Simulation summary

Crystal & Symmetry & Functional & Result \\
\hline
NiPt4Rh5 & P4/mmm & r2SCAN+SOC & magnetocrystalline anisotropy constant 1.63 MJ/m³; MCA energy 0.29 meV per magnetic atom; μ₀M_spin 0.10 T \\
Br6CrNa2Tl & R3 & r2SCAN+SOC & magnetocrystalline anisotropy constant -0.0098 MJ/m³; MCA energy -0.018 meV per magnetic atom; μ₀M_spin 0.12 T \\
Ba2Bi2Mn3O2 & I4/mmm & r2SCAN+SOC & magnetocrystalline anisotropy constant 2.35 MJ/m³; MCA energy 1.0 meV per magnetic atom \\
Ac2Mn2O3Se2 & I4/mmm & r2SCAN+SOC & magnetocrystalline anisotropy constant 0.10 MJ/m³; MCA energy 0.054 meV per magnetic atom \\
MnIrPtGa & I-4m2 & r2SCAN+SOC & magnetocrystalline anisotropy constant 11.9 MJ/m³; MCA energy 4.2 meV per magnetic atom \\
Co2PdTa2 & P4/mbm & r2SCAN+SOC & magnetocrystalline anisotropy constant -0.23 MJ/m³; MCA energy -0.052 meV per magnetic atom \\
Fe2Pt3Rh & Cmmm & r2SCAN+SOC & magnetocrystalline anisotropy constant 5.69 MJ/m³; MCA energy 1.5 meV per magnetic atom; μ₀H_a 12 T; magnetic hardness parameter 2.28; theoretical (BH)_max 273 kJ/m³; μ₀M_spin 1.17 T \\
SrFeNiAs2 & I-4m2 & r2SCAN+SOC & magnetocrystalline anisotropy constant -0.38 MJ/m³; MCA energy -0.22 meV per magnetic atom \\